Simulation summary

## monoclinic RaWP₂O₈ [C2/m]
r2SCAN+U shifted to the HSE06 gap results
calculated onset above band gap: 1.83 eV
onset of direct absorption at 10 per μm: 4.38 eV
direct absorption at 589 nm: 0.047 per μm
efficiency of an ideal solar cell 0.5 μm thick by direct absorption: 2.1 %

## orthorhombic Ce₄O₃Cl₄ [Pmm2]
r2SCAN+U shifted to the HSE06 gap results
calculated onset above band gap: 0.36 eV
onset of direct absorption at 10 per μm: 1.67 eV
direct absorption at 589 nm: 4.2 per μm
efficiency of an ideal solar cell 0.5 μm thick by direct absorption: 22.1 %

## monoclinic PaBiBa₂S₆ [C2/m]
r2SCAN+rVV10 shifted to the HSE06 gap results
calculated onset above band gap: 0.08 eV
onset of direct absorption at 10 per μm: 2.94 eV
direct absorption at 589 nm: 0.00 per μm
efficiency of an ideal solar cell 0.5 μm thick by direct absorption: 7.5 %

## orthorhombic GaAgTeSe [I2₁2₁2₁]
r2SCAN+rVV10 shifted to the HSE06 gap results
calculated onset above band gap: 0.09 eV
onset of direct absorption at 10 per μm: 2.50 eV
direct absorption at 589 nm: 5.3 per μm
efficiency of an ideal solar cell 0.5 μm thick by direct absorption: 30.2 %

## β-tellurium monoiodide [C2/m]
r2SCAN+rVV10 shifted to the HSE06 gap results
calculated onset above band gap: 0.39 eV
onset of direct absorption at 10 per μm: 2.02 eV
direct absorption at 589 nm: 15 per μm
efficiency of an ideal solar cell 0.5 μm thick by direct absorption: 20.9 %

## monoclinic Zr₂SeS₃ [C2/m]
r2SCAN+rVV10 shifted to the HSE06 gap results
calculated onset above band gap: 0.73 eV
onset of direct absorption at 10 per μm: 2.23 eV
direct absorption at 589 nm: 2.0 per μm
efficiency of an ideal solar cell 0.5 μm thick by direct absorption: 14.7 %

## monoclinic RuNaRbO₃ [C2/c]
r2SCAN shifted to the HSE06 gap results
calculated onset above band gap: 0.21 eV
onset of direct absorption at 10 per μm: 2.90 eV
direct absorption at 589 nm: 0.00 per μm
efficiency of an ideal solar cell 0.5 μm thick by direct absorption: 12.0 %

## monoclinic Os₂RbCsO₈ [C2/m]
r2SCAN+rVV10 shifted to the HSE06 gap results
calculated onset above band gap: 0.01 eV
onset of direct absorption at 10 per μm: 5.21 eV
direct absorption at 589 nm: 0.00 per μm
efficiency of an ideal solar cell 0.5 μm thick by direct absorption: 13.5 %

## tetragonal Fe₂Cu₂Sr₃O₅Se₂ [I4/mmm]
r2SCAN shifted to the HSE06 gap results
calculated onset above band gap: 0.21 eV
onset of direct absorption at 10 per μm: 3.45 eV
direct absorption at 589 nm: 0.79 per μm
efficiency of an ideal solar cell 0.5 μm thick by direct absorption: 18.1 %

## tetragonal InAuMg₂S₄ [I-42m]
r2SCAN shifted to the HSE06 gap results
calculated onset above band gap: 0.04 eV
onset of direct absorption at 10 per μm: 3.28 eV
direct absorption at 589 nm: 0.00 per μm
efficiency of an ideal solar cell 0.5 μm thick by direct absorption: 18.0 %

## monoclinic PbNa₄Ge₂Te₆ [C2]
r2SCAN+rVV10 shifted to the HSE06 gap results
calculated onset above band gap: 0.33 eV
onset of direct absorption at 10 per μm: 2.26 eV
direct absorption at 589 nm: 3.6 per μm
efficiency of an ideal solar cell 0.5 μm thick by direct absorption: 20.4 %

## triclinic AsI₃F₆ [P-1]
r2SCAN+rVV10 shifted to the HSE06 gap results
calculated onset above band gap: 0.09 eV
direct absorption at 589 nm: 0.00 per μm
efficiency of an ideal solar cell 0.5 μm thick by direct absorption: 13.5 %

## AlSe2 [C2/m]
r2SCAN+rVV10 shifted to the HSE06 gap results
calculated onset above band gap: 0.63 eV
onset of direct absorption at 10 per μm: 2.77 eV
direct absorption at 589 nm: 0.13 per μm
efficiency of an ideal solar cell 0.5 μm thick by direct absorption: 12.4 %

## Ca2CoScO6 [P21/c]
r2SCAN+U shifted to the HSE06 gap results
calculated onset above band gap: 0.09 eV
onset of direct absorption at 10 per μm: 2.06 eV
direct absorption at 589 nm: 13 per μm
efficiency of an ideal solar cell 0.5 μm thick by direct absorption: 24.5 %

## monoclinic MnPbH₂Cl₈ [C2/m]
r2SCAN+U+rVV10 shifted to the HSE06 gap results
calculated onset above band gap: 0.02 eV
onset of direct absorption at 10 per μm: 2.59 eV
direct absorption at 589 nm: 1.3 per μm
efficiency of an ideal solar cell 0.5 μm thick by direct absorption: 24.3 %

## triclinic RbRuHF₆ [P1]
r2SCAN shifted to the HSE06 gap results
calculated onset above band gap: 1.29 eV
onset of direct absorption at 10 per μm: 6.00 eV
direct absorption at 589 nm: 0.00 per μm
efficiency of an ideal solar cell 0.5 μm thick by direct absorption: 0.4 %

## rhombohedral PdCoLa₂O₆ [R-3]
r2SCAN+U shifted to the HSE06 gap results
calculated onset above band gap: 0.16 eV
onset of direct absorption at 10 per μm: 2.68 eV
direct absorption at 589 nm: 0.00 per μm
efficiency of an ideal solar cell 0.5 μm thick by direct absorption: 11.6 %

## orthorhombic VCu₂O₅ [Pnnm]
r2SCAN shifted to the HSE06 gap results
calculated onset above band gap: 0.05 eV
onset of direct absorption at 10 per μm: 1.65 eV
direct absorption at 589 nm: 52 per μm
efficiency of an ideal solar cell 0.5 μm thick by direct absorption: 29.0 %

## (CH3NH3)2AgRuCl6 [P-1]
r2SCAN+rVV10 shifted to the HSE06 gap results
calculated onset above band gap: 0.06 eV
onset of direct absorption at 10 per μm: 2.94 eV
direct absorption at 589 nm: 0.00 per μm
efficiency of an ideal solar cell 0.5 μm thick by direct absorption: 10.5 %

## PbAt2 [P63mc]
r2SCAN+rVV10 shifted to the HSE06 gap results
calculated onset above band gap: 0.39 eV
onset of direct absorption at 10 per μm: 2.96 eV
direct absorption at 589 nm: 0.086 per μm
efficiency of an ideal solar cell 0.5 μm thick by direct absorption: 13.1 %

## monoclinic La₂I₅ [P2₁/m]
r2SCAN+rVV10 shifted to the HSE06 gap results
calculated onset above band gap: 0.17 eV
onset of direct absorption at 10 per μm: 1.22 eV
direct absorption at 589 nm: 3.4 per μm
efficiency of an ideal solar cell 0.5 μm thick by direct absorption: 20.3 %

## orthorhombic Ag₅AsO₄F₂ [Amm2]
r2SCAN shifted to the HSE06 gap results
calculated onset above band gap: 1.01 eV
onset of direct absorption at 10 per μm: 3.19 eV
direct absorption at 589 nm: 0.88 per μm
efficiency of an ideal solar cell 0.5 μm thick by direct absorption: 11.6 %

## tetragonal CuRbCs₄O₂Se [P4/mmm]
r2SCAN+rVV10 shifted to the HSE06 gap results
calculated onset above band gap: 0.64 eV
onset of direct absorption at 10 per μm: 3.83 eV
direct absorption at 589 nm: 0.00 per μm
efficiency of an ideal solar cell 0.5 μm thick by direct absorption: 3.4 %

## orthorhombic GaGeI₃ [Cmcm]
r2SCAN+rVV10 shifted to the HSE06 gap results
calculated onset above band gap: 0.39 eV
onset of direct absorption at 10 per μm: 2.70 eV
direct absorption at 589 nm: 0.00 per μm
efficiency of an ideal solar cell 0.5 μm thick by direct absorption: 10.5 %